r2SCAN gives NiRh4Pt3 (I4/mmm) an Im ε_inter at ħω = 3 eV of 14 and an Im ε_inter at ħω = 5 eV of 4.6.
r2SCAN predicts that tetragonal tantalum (Ta) (P-421m) has an Im ε_inter at ħω = 3 eV of 17 and an Im ε_inter at ħω = 5 eV of 11.
r2SCAN gives tetragonal Ag5InZn4 (P4/mmm) an Im ε_inter at ħω = 0.5 eV of 72, an Im ε_inter at ħω = 0.75 eV of 26, an Im ε_inter at ħω = 1 eV of 11, an Im ε_inter at ħω = 1.25 eV of 10, an Im ε_inter at ħω = 1.5 eV of 15 and an Im ε_inter at ħω = 2 eV of 17.
r2SCAN predicts that orthorhombic InNi2Zr2 (Cmmm) has an Im ε_inter at ħω = 0.5 eV of 55, an Im ε_inter at ħω = 0.75 eV of 40, an Im ε_inter at ħω = 1 eV of 32, an Im ε_inter at ħω = 1.25 eV of 23, an Im ε_inter at ħω = 1.5 eV of 17 and an Im ε_inter at ħω = 2 eV of 19.
r2SCAN gives YAg4Zn (C2/m) an Im ε_inter at ħω = 0.5 eV of 91, an Im ε_inter at ħω = 0.75 eV of 56, an Im ε_inter at ħω = 1 eV of 35, an Im ε_inter at ħω = 1.25 eV of 26, an Im ε_inter at ħω = 1.5 eV of 21 and an Im ε_inter at ħω = 2 eV of 17.
r2SCAN gives rhombohedral MgNi3Sn3 (R-3) an Im ε_inter at ħω = 0.5 eV of 25, an Im ε_inter at ħω = 0.75 eV of 18, an Im ε_inter at ħω = 1 eV of 13, an Im ε_inter at ħω = 1.25 eV of 13, an Im ε_inter at ħω = 1.5 eV of 17 and an Im ε_inter at ħω = 2 eV of 25.
r2SCAN predicts that tetragonal AlIn3Pt12 (P4/mmm) has an Im ε_inter at ħω = 3 eV of 14 and an Im ε_inter at ħω = 5 eV of 7.1.
r2SCAN predicts that hexagonal NbRhZn (P-62m) has an Im ε_inter at ħω = 0.5 eV of 75, an Im ε_inter at ħω = 0.75 eV of 44, an Im ε_inter at ħω = 1 eV of 29, an Im ε_inter at ħω = 1.25 eV of 31, an Im ε_inter at ħω = 1.5 eV of 28 and an Im ε_inter at ħω = 2 eV of 30.
r2SCAN predicts that rhombohedral Mg3Zr2 (R-3m) has an Im ε_inter at ħω = 3 eV of 9.9 and an Im ε_inter at ħω = 5 eV of 3.2.
r2SCAN gives cubic Al12RhSc4 (Im-3m) an Im ε_inter at ħω = 3 eV of 16 and an Im ε_inter at ħω = 5 eV of 10.
r2SCAN gives tetragonal Au3Ba2MgSn4 (P-4m2) an Im ε_inter at ħω = 0.5 eV of 60, an Im ε_inter at ħω = 0.75 eV of 27, an Im ε_inter at ħω = 1 eV of 19, an Im ε_inter at ħω = 1.25 eV of 16, an Im ε_inter at ħω = 1.5 eV of 13 and an Im ε_inter at ħω = 2 eV of 14.
r2SCAN gives tetragonal B2BeMg2Rh5 (P4/mbm) an Im ε_inter at ħω = 0.5 eV of 61, an Im ε_inter at ħω = 0.75 eV of 38, an Im ε_inter at ħω = 1 eV of 23, an Im ε_inter at ħω = 1.25 eV of 16, an Im ε_inter at ħω = 1.5 eV of 16 and an Im ε_inter at ħω = 2 eV of 13.
r2SCAN predicts that hexagonal Al9Co2La (P6/mmm) has an Im ε_inter at ħω = 0.5 eV of 36, an Im ε_inter at ħω = 0.75 eV of 26, an Im ε_inter at ħω = 1 eV of 29, an Im ε_inter at ħω = 1.25 eV of 38, an Im ε_inter at ħω = 1.5 eV of 48 and an Im ε_inter at ħω = 2 eV of 32.
r2SCAN predicts that orthorhombic AsGa2Pt3 (Cmcm) has an Im ε_inter at ħω = 3 eV of 11 and an Im ε_inter at ħω = 5 eV of 9.2.
r2SCAN gives tetragonal CuMo2Rh9 (P4/mmm) an Im ε_inter at ħω = 3 eV of 23 and an Im ε_inter at ħω = 5 eV of 6.0.
r2SCAN gives La2Rh4AuAs3 (P-4m2) an Im ε_inter at ħω = 3 eV of 12 and an Im ε_inter at ħω = 5 eV of 8.5.
r2SCAN gives rhombohedral Al2BaZn (R3m) an Im ε_inter at ħω = 3 eV of 13 and an Im ε_inter at ħω = 5 eV of 4.4.
r2SCAN predicts that monoclinic Al2Sn5Sr5 (C2/m) has an Im ε_inter at ħω = 0.5 eV of 22, an Im ε_inter at ħω = 0.75 eV of 22, an Im ε_inter at ħω = 1 eV of 23, an Im ε_inter at ħω = 1.25 eV of 18, an Im ε_inter at ħω = 1.5 eV of 17 and an Im ε_inter at ħω = 2 eV of 18.
r2SCAN gives tetragonal Au2NiSn2 (I41/amd) an Im ε_inter at ħω = 3 eV of 13 and an Im ε_inter at ħω = 5 eV of 5.8.
r2SCAN gives orthorhombic Ru4TaZr3 (Pmmm) an Im ε_inter at ħω = 0.5 eV of 59, an Im ε_inter at ħω = 0.75 eV of 38, an Im ε_inter at ħω = 1 eV of 28, an Im ε_inter at ħω = 1.25 eV of 24, an Im ε_inter at ħω = 1.5 eV of 20 and an Im ε_inter at ħω = 2 eV of 22.
r2SCAN gives tetragonal Au5CuZn8 (I-4) an Im ε_inter at ħω = 3 eV of 7.4 and an Im ε_inter at ħω = 5 eV of 4.0.
r2SCAN predicts that orthorhombic Ag3In (Pmm2) has an Im ε_inter at ħω = 0.5 eV of 41, an Im ε_inter at ħω = 0.75 eV of 19, an Im ε_inter at ħω = 1 eV of 21, an Im ε_inter at ħω = 1.25 eV of 26, an Im ε_inter at ħω = 1.5 eV of 28 and an Im ε_inter at ħω = 2 eV of 11.
r2SCAN predicts that tetragonal InMgPd14 (P4/mmm) has an Im ε_inter at ħω = 3 eV of 9.7 and an Im ε_inter at ħω = 5 eV of 5.3.
r2SCAN gives tetragonal Co3Mn (I4/mmm) an Im ε_inter at ħω = 0.5 eV of 58, an Im ε_inter at ħω = 0.75 eV of 51, an Im ε_inter at ħω = 1 eV of 41, an Im ε_inter at ħω = 1.25 eV of 31, an Im ε_inter at ħω = 1.5 eV of 28 and an Im ε_inter at ħω = 2 eV of 21.